Simulation summary

With r²SCAN, we obtain for ZnPb5Se6 in C2/m a minimum first-shell coordination distance d_min of Zn of 2.450 Å and a maximum distance from Zn to its first-shell neighbors of 2.450 Å.